First-principles data

monoclinic cesium vanadium fluoride (CsVF₄) in P2/c
functional: r2SCAN+U
mean Cs Bader volume: 32.5 Å3
mean V Bader volume: 7.9 Å3
mean F Bader volume: 14.7 Å3

monoclinic As2 S3 in C2/m
functional: r2SCAN+SOC
remark: The undoped crystal's own electrons and holes change the coefficient by 10 μV/K or more up to 10¹⁹ per cm³ at 900 K, and the second set's often at heavier doping and lower temperature too. Those values hang on the gap, and on giving electrons and holes the same relaxation time. r2SCAN usually makes a gap too narrow
thermopower S (undoped, best-conducting direction, 600 K): -446 μV/K
thermopower S (undoped, best-conducting direction, 900 K): -364 μV/K
Seebeck coeff. (intrinsic, 2nd most conductive direction, 600 K): 86 μV/K
Seebeck coeff. (intrinsic, 2nd most conductive direction, 900 K): -41 μV/K
S (undoped, third-best conducting axis, 600 K): 219 μV/K
S (undoped, third-best conducting axis, 900 K): 158 μV/K

orthorhombic O1 S1 Sr1 Zn1 in Cmcm
functional: r2SCAN
atomic volume: 18 Å^3/atom

trigonal magnesium aluminum silicide (MgAl₂Si₂) in P-3m1
functional: HSE06+SOC
σ_a/τ (undoped, 300 K): 44 ×10¹⁸ per Ω m s
σ_a/τ (undoped, 600 K): 52 ×10¹⁸ per Ω m s
σ_a/τ (undoped, 900 K): 63 ×10¹⁸ per Ω m s
relaxation-time-normalized electrical conductivity of the undoped crystal parallel to the c axis at room temperature: 68 ×10¹⁸ per Ω m s
relaxation-time-normalized electrical conductivity of the undoped crystal parallel to the c axis at 600 K: 71 ×10¹⁸ per Ω m s
relaxation-time-normalized electrical conductivity of the undoped crystal parallel to the c axis at 900 K: 76 ×10¹⁸ per Ω m s